DFT results

Ni4RhBe4Si [P4/m], partner: Cu(001) by r2SCAN => r2SCAN work of adhesion to Cu(001) 3.06 J m-2, wetting ratio with the copper (001) surface calculated using the r²SCAN meta-GGA 0.88